DFT results

## AuCuF5 (space group P-1)
GW (G0W0@r2SCAN) results
QP weight at the VBM: 0.57
Z factor at the conduction band edge: 0.64

## CuPtO2 (space group Pmna)
GW (G0W0@r2SCAN) results
QP weight at the VBM: 0.69
Z factor at the conduction band edge: 0.64